DFT results

PBEsol gives ordered Mg$_{0.5}$Hg$_{0.5}$S$_{0.25}$Se$_{0.75}$ (P3m1, #156) (using the Cd$_2$Hg$_2$SSe$_3$ cell parameters) a lowest optical phonon at the zone centre (negative if imaginary) of 21.64 cm⁻¹. HISS predicts that AlAgPdHf (F$\bar{4}$3m, #216) has a density of states within about 0.2 eV of the Fermi level of 0.278 states/eV per atom, a mean Fermi velocity of 6.852 10⁵ m/s, a shear modulus (Hill average) of 34.55 GPa, a Young's modulus (Hill average) of 96.26 GPa, an elastic constant C11 of 168.2 GPa and an elastic constant C12 of 140.6 GPa. r2SCAN+rVV10 predicts that KInSiS4 (Cmcm) has a mean Bader basin volume (K) of 20.9 Å³, a mean Bader basin volume (In) of 19.8 Å³, a mean Bader basin volume (Si) of 5.8 Å³ and a mean Bader basin volume (S) of 35.1 Å³. r2SCAN+rVV10 predicts that ordered Hg$_{0.5}$Cd$_{0.25}$Zn$_{0.25}$Se$_{0.25}$S$_{0.75}$ (Pmm2, #25) has a calculated band gap of 0.4 eV. r2SCAN gives In$_4$Ag$_2$Sc (P4/mmm, #123) a volume of 22 Å³/atom. r2SCAN+U shifted to the HSE06 gap predicts that GaTaVO6 (P42nm) has a refractive index at long wavelengths of 2.25, an electronic permittivity of 5.06, a refractive index at 589 nm of 2.33, a birefringence at long wavelengths of 0.049, a birefringence at 589 nm of 0.043 and a Abbe number of 20. r2SCAN+rVV10 predicts that titanium tetrafluoride (C2/c, #15) (temperature: 300 K) has a median speed (heat carriers along the worst direction) of 1.3 km/s and a median lifetime (heat carriers along the worst direction) of 2.4 ps. r2SCAN predicts that BiScB$_2$O$_6$ (R$\bar{3}$, #148) has an energy above hull of 0.0 meV/atom, a cohesive energy of 6.21 eV/atom, a density of 5.41 g/cm³ and a formation energy with spin-orbit coupling of -2.578 eV/atom. rVV10 gives Cu$_2$TeI$_6$ (R$\bar{3}$, #148) a lowest optical phonon at the zone centre (negative if imaginary) of 32.48 cm⁻¹. r2SCAN gives elpasolite InNaK$_2$F$_6$ a distance to the next valence band of 0.00 eV. r2SCAN+rVV10 with HSE06 band edges predicts that a Hg-on-Cd antisite in ordered Mg$_{0.25}$Hg$_{0.5}$Cd$_{0.25}$Te (I$\bar{4}$2m, #121) (at the chemical potential limit most favorable to the defect) has a formation energy with Fermi level in mid gap of 0.01 eV. r2SCAN gives Zr$_6$MgN (P$\bar{1}$, #2) (remark: metallic, and in good metals electrons carry most of the heat) a bulk over shear modulus of 2.15, a longitudinal sound speed of 4.84 km/s, a transverse sound speed of 2.60 km/s, a mean sound speed of 2.90 km/s, a Debye temperature of 313 K and a minimum lattice thermal conductivity of 0.74 W/(m K). r2SCAN with HSE06 band edges gives Sb on Zn's site in ZnInGaO4 (R3m) (remark: further charges may be stable) an emission width at 300 K (hole capture at charge +1) of 0.56 eV. HSE06 predicts that Pd$_2$HgRb$_3$F$_9$ (P$\bar{3}$m1, #164) has a calculated least direct gap of 3.25 eV. r2SCAN predicts that InAu$_3$Ag$_3$ (P6$_3$/m, #176) has a volume of 18 Å³/atom. r2SCAN gives CdNi$_4$Dy (F$\bar{4}$3m, #216) a width of the hyperbolic range of photon energy of 0.00 eV, a chroma C* of 14, a lightness L* of 82, a redness a* of 0.00, a yellowness b* of 14 and a least plasma energy over polarisations of 3.42 eV. r2SCAN predicts that Sc$_8$Ge$_3$PTe$_4$ (R$\bar{3}$m, #166) has an electrons per atom (filled shells, P 3p) of 4.2, a band centre from the Fermi level (filled shells, P 3p) of -3.25 eV, an electrons per atom (filled shells, Te 5s) of 1.7, a band centre from the Fermi level (filled shells, Te 5s) of -12.14 eV, an electrons per atom (filled shells, Te 5p) of 4.7 and a band centre from the Fermi level (filled shells, Te 5p) of -3.75 eV. r2SCAN predicts that WAl$_2$Sr$_3$O$_9$ (P$\bar{3}$m1, #164) has an electron mass (in the ab plane) of 1.2 m_e and an electron mass (along c) of 2.9 m_e. r2SCAN+rVV10 predicts that P63/mmc TlInS2(0001) on R3m InSe(0001) has a work of separation of 0.21 J/m², a shortest distance across of 3.61 Å and an interface dipole of -0.23 eV. HSE06 predicts that Mo$_4$SiCN$_2$ (Pmm2, #25) has a formation energy of -0.1 eV/atom. r2SCAN predicts that Pa$_2$AsON (P3m1, #156) has a field gradient Vzz (As) of 1.04 ×10²¹ V/m², a field gradient's asymmetry (As) of 0.00, a quadrupole coupling size (As) of 7.82 MHz, a highest NQR line (As) of 3.91 MHz, a field gradient Vzz (O) of -0.25 ×10²¹ V/m² and a field gradient's asymmetry (O) of 0.00. r2SCAN + SOC gives In$_3$AsSe$_3$ (Cm, #8) (remark: The undoped crystal's own electrons and holes change the coefficient by 10 μV/K or more up to 10¹⁸ per cm³ at 600 K and up to 10¹⁹ at 900 K, and the second set's often at heavier doping and lower temperature too. Those values, of which some even have their sign reversed, hang on the gap, and on giving electrons and holes the same relaxation time. r2SCAN usually makes a gap too narrow. HSE06 gives these bands a gap of 0.91 eV) a undoped conductivity over relaxation time (third, 300 K) of 0.00020 ×10¹⁸ per Ω m s, a undoped conductivity over relaxation time (third, 600 K) of 0.047 ×10¹⁸ per Ω m s and a undoped conductivity over relaxation time (third, 900 K) of 0.33 ×10¹⁸ per Ω m s. HSE06 gives a (0001) film of Au2Ag3 (about 12 Å thick ({111} on the underlying cubic axes)) a calculated band gap of 0.0 eV. r2SCAN+rVV10 predicts that Ga$_5$Rb$_3$As$_{14}$ (P23, #195) has a bulk modulus of 43 GPa. r2SCAN gives BeRb$_2$SiO$_4$ (Fddd, #70) an energy above hull of 54 meV/atom, a cohesive energy of 5.24 eV/atom and a density of 3.52 g/cm³. r2SCAN gives AlZn$_2$SrGe (I4mm, #107) a field gradient Vzz (Sr) of 2.07 ×10²¹ V/m², a field gradient's asymmetry (Sr) of 0.00, a quadrupole coupling size (Sr) of 15.3 MHz, a highest NQR line (Sr) of 2.55 MHz, a field gradient Vzz (Zn) of -3.64 ×10²¹ V/m² and a field gradient's asymmetry (Zn) of 0.06. HSE06+D3 predicts that CO2 (P42/mnm) (at 4 GPa) has a lowest optical phonon at the zone centre (negative if imaginary) of 134.8 cm⁻¹. r2SCAN+rVV10 predicts that amorphous 76.5SiO$_2$·19.1Al$_2$O$_3$·4.3B$_2$O$_3$ (remark: a learned potential made the glass) has a mean Born charge (Al) of 2.62 e, a mean Born charge (B) of 2.22 e, a mean Born charge (O) of -1.62 e and a mean Born charge (Si) of 3.17 e. HSE06+BSE predicts that AlB$_4$N$_5$ (I$\bar{4}$m2, #119) has a binding energy of the lowest direct exciton of 0.383 eV and a refractive index at 589 nm with excitons of 2.150. PBEsol gives Pd$_4$Pt$_4$WMo$_2$Cr (Pmm2, #25) a density of states within about 0.4 eV of the Fermi level of 0.721 states/eV per atom, a spin polarisation near the Fermi level of 11.62 %, a largest spin moment on one atom of 1.694 μB and an energy of mixing from MoWPt2Pd2 and CrMoPt2Pd2 in the Pmm2 structure of 0.112 meV/atom. SevenNet-0 (machine-learned potential) predicts that Cr$_4$NbTi (F$\bar{4}$3m, #216) has a lowest optical phonon at the zone centre (negative if imaginary) of 131.6 cm⁻¹. r2SCAN+rVV10 predicts that VTaAg$_6$Se$_8$ (P$\bar{4}$m2, #115) has a volume of 29 Å³/atom.